Calculated properties

tetragonal Bi<sub>3</sub>SnAg<sub>4</sub>Ba<sub>2</sub> (P-4m2) by r²SCAN+rVV10 => plasma frequency 2.92 eV, v<sub>F</sub>,rms 4.96 ×10⁵ m/s, ρλ 31.1 ×10⁻¹⁶ Ω m², lowest plasma frequency ω<sub>p</sub> 1.91 eV, largest principal plasma frequency 3.31 eV, product of resistivity and electron mean free path along the most favourable axis 25.0 ×10⁻¹⁶ Ω m²
orthorhombic Ga<sub>3</sub>Mg<sub>8</sub>Ge<sub>2</sub> (Cmmm) by DFT (r2SCAN) => plasma frequency 2.82 eV, v<sub>F</sub>,rms 5.63 ×10⁵ m/s, ρλ 37.4 ×10⁻¹⁶ Ω m², lowest plasma frequency ω<sub>p</sub> 1.45 eV, largest principal plasma frequency 3.45 eV, product of resistivity and electron mean free path along the most favourable axis 26.4 ×10⁻¹⁶ Ω m²